Formula, Space group, Case, Method, Remark, Result
rhombohedral KDyS₂, R3̄m, P-on-S substitution, r2SCAN+rVV10 with HSE06 band edges, 4f levels left out, charge-state transition level (0/-) referenced to the VBM 1.28 eV; charge-state transition level (0/-) under the CBM 1.93 eV
ordered Hf₀.₅Zr₀.₅O₂, Pc, "Si–Ga complex (Si(Hf)–Ga(Hf)), ordered alloy structure", HSE06 hybrid DFT, the host may rearrange around Ga_Hf–Si_Hf(+1); the host may rearrange around Ga_Hf–Si_Hf(+2), charge-state transition level (2+/+) referenced to the VBM 0.53 eV; charge-state transition level (2+/+) under the CBM 5.05 eV